Crystal; Symmetry; Case; Theory; Remark; Result
tetragonal BaO2; I4/mmm; Cl(O) center, in equilibrium with the phases into which the crystal would decompose; r²SCAN with HSE06 band edges; -; "formation energy (charge +1, Fermi level at VBM) 1.48 eV; formation energy (charge -1, Fermi level at VBM) 5.10 eV"
Cu2GeSTe3Zn; Cm; V(Cu) center, in the growth that favours it most; r²SCAN+rVV10 with HSE06 band edges; -; "formation energy (charge 0, Fermi level at VBM) 0.29 eV; formation energy (charge -1, Fermi level at VBM) 0.33 eV"
BiSb3Te6; R-3m; F(Te) center, site 18h at 0.16 0.84 0.12, in the growth that favours it most; r²SCAN+rVV10 with HSE06 band edges; further charges may be stable; "formation energy (charge +1, Fermi level at VBM) 1.22 eV; formation energy (charge 0, Fermi level at VBM) 1.57 eV; formation energy (charge -1, Fermi level at VBM) 1.80 eV"
O6ScY3; R-3; Mg(Sc) center, site 3a at 0 0 0, in the growth that favours it most; r²SCAN with HSE06 band edges; -; "formation energy (charge +1, Fermi level at VBM) 1.30 eV; formation energy (charge 0, Fermi level at VBM) 1.79 eV; formation energy (charge -1, Fermi level at VBM) 2.84 eV"
LiO2Ta; P6_3/mmc; V(O) center, in the growth that favours it most; r²SCAN with HSE06 band edges; -; "formation energy (charge 0, Fermi level at VBM) 1.30 eV; formation energy (charge -1, Fermi level at VBM) 3.28 eV; formation energy (charge -2, Fermi level at VBM) 5.74 eV"
CsHO; Pnma; S(O) center, in the growth that favours it most; r²SCAN with HSE06 band edges; further charges may be stable; "formation energy (charge +2, Fermi level at VBM) -1.98 eV; formation energy (charge +1, Fermi level at VBM) -0.53 eV; formation energy (charge 0, Fermi level at VBM) 0.87 eV"
Cd4Se3Te; R3m; Se(i) center, in the growth that favours it most; r²SCAN+rVV10 with HSE06 band edges; further charges may be stable; formation energy (charge 0, Fermi level at VBM) 1.82 eV
titanite-type CaGe2O5; C2/c; Ge(Ca) center, in the growth that favours it most; r²SCAN with HSE06 band edges; further charges may be stable; "formation energy (charge +2, Fermi level at VBM) -2.35 eV; formation energy (charge +1, Fermi level at VBM) -0.42 eV; formation energy (charge 0, Fermi level at VBM) 1.18 eV"
OsTe2; Pnnm; As(Te) center, in the growth that favours it most; r²SCAN with HSE06 band edges; -; "formation energy (charge +1, Fermi level at VBM) 0.76 eV; formation energy (charge 0, Fermi level at VBM) 0.98 eV; formation energy (charge -1, Fermi level at VBM) 1.25 eV"
α-CaAlF5; C2/c; O on F's site, site 4e at 0 0.06 0.25, in the growth that favours it most; r²SCAN with HSE06 band edges; -; "formation energy (charge +1, Fermi level at VBM) 0.46 eV; formation energy (charge 0, Fermi level at VBM) 1.64 eV; formation energy (charge -1, Fermi level at VBM) 5.72 eV"
As2O7Ti; C2/c; vanadium at the Ti position, in the growth that favours it most; r²SCAN with HSE06 band edges; -; "formation energy (charge +1, Fermi level at VBM) -1.92 eV; formation energy (charge 0, Fermi level at VBM) 0.33 eV; formation energy (charge -1, Fermi level at VBM) 3.63 eV; formation energy (charge -2, Fermi level at VBM) 8.28 eV; formation energy (charge -3, Fermi level at VBM) 12.58 eV"
epsilon-In2S3; -; F(S) center, in the growth that favours it most; r²SCAN with HSE06 band edges; -; "formation energy (charge +1, Fermi level at VBM) -1.07 eV; formation energy (charge 0, Fermi level at VBM) 0.32 eV"
Ga4O9Sr3; P-1; Mg(Ga) center, site 2i at 0.39 0.17 0.8, in the growth that favours it most; r²SCAN with HSE06 band edges; -; "formation energy (charge +1, Fermi level at VBM) 1.41 eV; formation energy (charge 0, Fermi level at VBM) 1.37 eV; formation energy (charge -1, Fermi level at VBM) 2.90 eV"
AgCaS3Sc; P2_1/m; V(Ag) center, in the growth that favours it most; r²SCAN with HSE06 band edges; further charges may be stable; "formation energy (charge 0, Fermi level at VBM) 0.07 eV; formation energy (charge -1, Fermi level at VBM) 0.18 eV"
PtRuSn2Ta2; I-42d; In(Sn) center, in the growth that favours it most; r²SCAN with HSE06 band edges; -; "formation energy (charge 0, Fermi level at VBM) 1.37 eV; formation energy (charge -1, Fermi level at VBM) 1.39 eV"
Al2InSb3; Cc; O(Sb) center, site 4a at 0.13 0.09 0.39, in the growth that favours it most; r²SCAN+rVV10 with HSE06 band edges; further charges may be stable; "formation energy (charge +1, Fermi level at VBM) 2.61 eV; formation energy (charge -1, Fermi level at VBM) 3.37 eV; formation energy (charge -2, Fermi level at VBM) 4.88 eV; formation energy (charge -3, Fermi level at VBM) 6.36 eV"
Cu2O4W; P-1; O(i) center, in the growth that favours it most; r²SCAN with HSE06 band edges; further charges may be stable; "formation energy (charge -1, Fermi level at VBM) 2.04 eV; formation energy (charge -2, Fermi level at VBM) 3.54 eV"
AsCuGa2S2; I-4m2; Si(Ga) center, in the growth that favours it most; r²SCAN with HSE06 band edges; -; "formation energy (charge +1, Fermi level at VBM) -0.12 eV; formation energy (charge 0, Fermi level at VBM) 0.97 eV; formation energy (charge -1, Fermi level at VBM) 2.42 eV"
O9Sc2Se3; P6_3/m; Li(i) center, in the growth that favours it most; r²SCAN with HSE06 band edges; further charges may be stable; formation energy (charge +1, Fermi level at VBM) -2.00 eV
Br3In; R-3; Al(In) center, in the growth that favours it most; r²SCAN+rVV10 with HSE06 band edges; further charges may be stable; formation energy (charge 0, Fermi level at VBM) 0.07 eV
Ac2BiRb3S6; C2/m; V(Ac) center, in the growth that favours it most; r²SCAN+rVV10 with HSE06 band edges; further charges may be stable; "formation energy (charge +3, Fermi level at VBM) -0.22 eV; formation energy (charge +2, Fermi level at VBM) 0.87 eV; formation energy (charge +1, Fermi level at VBM) 1.43 eV; formation energy (charge -1, Fermi level at VBM) 4.18 eV; formation energy (charge -3, Fermi level at VBM) 6.54 eV"
AsP; C2/m; S(P) center, in the growth that favours it most; r²SCAN+rVV10 with HSE06 band edges; -; formation energy (charge -1, Fermi level at VBM) 0.85 eV
podlesnoite (BaC2Ca2F2O6); -; K(Ba) center, in the growth that favours it most; r²SCAN with HSE06 band edges; further charges may be stable; "formation energy (charge 0, Fermi level at VBM) 1.09 eV; formation energy (charge -1, Fermi level at VBM) 2.71 eV"
GaO4V; C2/m; vanadium self-interstitial, in the growth that favours it most; r²SCAN with HSE06 band edges; further charges may be stable; "formation energy (charge +3, Fermi level at VBM) -4.13 eV; formation energy (charge +1, Fermi level at VBM) 0.85 eV; formation energy (charge 0, Fermi level at VBM) 3.69 eV; formation energy (charge -1, Fermi level at VBM) 6.75 eV"
CsCdAsSe3; P21/c; Se vacancy, site 4e at 0.21 0.11 0.47, in the growth that favours it most; r²SCAN+rVV10 with HSE06 band edges; further charges may be stable; "formation energy (charge +2, Fermi level at VBM) -0.13 eV; formation energy (charge +1, Fermi level at VBM) 0.43 eV; formation energy (charge 0, Fermi level at VBM) 1.36 eV"
AlBeLa3S7; P6_3; V(S) center, site 6c at 0.11 0.59 0.28, in the growth that favours it most; r²SCAN with HSE06 band edges; further charges may be stable; "formation energy (charge +2, Fermi level at VBM) -2.67 eV; formation energy (charge +1, Fermi level at VBM) -0.41 eV; formation energy (charge 0, Fermi level at VBM) 2.29 eV"
Nb2S9; P-1; P on S's site, site 2i at 0.01 0.58 0.79, in the growth that favours it most; r²SCAN+rVV10 with HSE06 band edges; -; formation energy (charge -1, Fermi level at VBM) 2.01 eV
C9H6CrO3; P2_1/m; V(Cr) center, in equilibrium with the phases into which the crystal would decompose; r²SCAN+rVV10 with HSE06 band edges; -; "formation energy (charge 0, Fermi level at VBM) 1.82 eV; formation energy (charge -1, Fermi level at VBM) 3.38 eV; formation energy (charge -2, Fermi level at VBM) 6.87 eV"
Al2As3Ga; Cc; As(Ga) center, in the growth that favours it most; r²SCAN with HSE06 band edges; -; "formation energy (charge +2, Fermi level at VBM) 0.13 eV; formation energy (charge +1, Fermi level at VBM) 0.67 eV; formation energy (charge 0, Fermi level at VBM) 1.66 eV; formation energy (charge -1, Fermi level at VBM) 3.65 eV; formation energy (charge -2, Fermi level at VBM) 5.76 eV; formation energy (charge -3, Fermi level at VBM) 8.44 eV"
Al2Ga3P3S3; Pmm2; Ga(Al) center, in the growth that favours it most; r²SCAN with HSE06 band edges; -; "formation energy (charge +1, Fermi level at VBM) -0.29 eV; formation energy (charge 0, Fermi level at VBM) -0.10 eV; formation energy (charge -1, Fermi level at VBM) 3.28 eV; formation energy (charge -2, Fermi level at VBM) 5.86 eV"
Bi3O7Sb; P-1; Sn(Bi) center, site 2i at 0.26 0.54 0.37, in the growth that favours it most; r²SCAN with HSE06 band edges; -; "formation energy (charge +1, Fermi level at VBM) 0.36 eV; formation energy (charge 0, Fermi level at VBM) 2.06 eV; formation energy (charge -1, Fermi level at VBM) 3.53 eV"
β-CCuNS; P6_3mc; Si(N) center, in equilibrium with the phases into which the crystal would decompose; r²SCAN with HSE06 band edges; -; "formation energy (charge +1, Fermi level at VBM) 5.74 eV; formation energy (charge 0, Fermi level at VBM) 6.20 eV; formation energy (charge -1, Fermi level at VBM) 7.71 eV"